First-principles data

BaZn2AlGe (Fmm2); PET-OMat-S (machine-learned potential); cell volume V (20 atoms): 453.9 Å³
PbSn2ZnSe4 (P2/m); r2SCAN; unit-cell volume (8 atoms): 205.7 Å³
CaMn3(P2O7)2 (P2_1/c); r2SCAN+U; unit cell volume: 522.7 Å³; number of atoms in the cell: 44
NaNbO3 (R3c); MACE-MPA-0+D3(BJ) (machine-learned potential); unit cell volume (hexagonal axes, Z = 6): 367.7 Å³
Ni8GeSi2 (Immm); r2SCAN; cell volume V (22 atoms): 242.9 Å³
A15 V3Sb; AM05; unit-cell volume (Z = 2): 115.4 Å³; volume per atom: 14.42 Å³
LaYN2 (R-3m); WC; unit cell volume (hexagonal axes, Z = 3): 195.8 Å³; volume per atom: 16.32 Å³
Nb2TcB2 (P4/mbm); r2SCAN; unit-cell volume: 119.3 Å³; number of formula units Z: 2; volume per atom: 11.93 Å³
ZnSnO3 (zinc tin trioxide) (R32); PBEsol; unit cell volume (hexagonal axes): 343.1 Å³; number of atoms in the cell: 30
SrZrNi2 (P4/mmm); PBEsol; cell volume V (4 atoms): 76.56 Å³; volume per atom: 19.14 Å³
α-argentic fluoride (Pbca); LDA; volume of the conventional unit cell: 154.1 Å³; number of atoms in the cell: 12
LaTaO4 (lanthanum orthotantalate) (I4_1/a); r2SCAN; cell volume: 339.2 Å³; number of atoms in the cell: 24
α-PbO2-type titanium(IV) oxide; r2SCAN; unit cell volume: 122.5 Å³; number of formula units Z: 4
P2O5 (phosphoric anhydride) (Fdd2); r2SCAN; unit-cell volume: 709.0 Å³; number of atoms in the cell: 56
BaTaAsO2 (P4/mmm); TPSS; unit cell volume (Z = 1): 90.69 Å³
ScInN2 (R-3m); PBEsol; cell volume (hexagonal axes, 24 atoms): 285.0 Å³; volume per atom: 11.88 Å³
C7H7BrN2S (P-1); PET-OMat-S+D3(BJ) (machine-learned potential); volume of the conventional unit cell: 415.0 Å³; number of formula units Z: 2
Mg2HgO3 (P-6m2); MACE-MPA-0 (machine-learned potential); volume of the conventional unit cell: 166.8 Å³; number of atoms in the cell: 12
Zn5S4Te (I-4); LDA; volume of the conventional unit cell: 399.8 Å³; number of atoms in the cell: 20
CuAu2In (P4/mmm); PBEsol; unit cell volume (Z = 1): 66.43 Å³
NiGa2 (P4/mmm); r2SCAN; unit-cell volume (Z = 1): 44.73 Å³; volume per atom: 14.91 Å³
Mg2STe (Cm); PBEsol (remark: doubtful: it relaxed to a cell whose proportions differ from the given one's by over 8%); unit cell volume: 220.3 Å³; number of atoms in the cell: 8
Ca6Ti6GeF40 (P-1); r2SCAN+U; unit cell volume: 862.8 Å³; number of atoms in the cell: 53
Ru2RhAl3 (Cmmm); HSE06; conventional cell volume: 157.1 Å³; number of formula units Z: 2
zinc-blende indium monoarsenide (F-43m); GFN1-xTB (tight binding); unit cell volume (Z = 4): 225.3 Å³
Ti3Mo2Al (P4/mmm); HSE06; unit cell volume: 95.53 Å³; number of atoms in the cell: 6
RaSm63 (Fm-3m); r2SCAN; cell volume: 8773 Å³; number of atoms in the cell: 256
O2BrF (Cc); rev-vdW-DF2 (remark: doubtful: two programs disagree under rev-vdW-DF2); unit-cell volume: 258.5 Å³; number of formula units Z: 4
La5SbP4 (Immm); HSE12s; unit cell volume: 582.0 Å³; number of atoms in the cell: 20; volume per atom: 29.10 Å³
Nb8O9N7 (Pmm2); r2SCAN; unit cell volume: 311.8 Å³; number of formula units Z: 1
As2Se3 (P21/c); SevenNet-l3i5+D3(BJ) (machine-learned potential); unit cell volume (Z = 4): 478.5 Å³; volume per atom: 23.93 Å³
BaAsH (P2_1/m); HSE06; conventional cell volume (Z = 2): 158.2 Å³; volume per atom: 26.37 Å³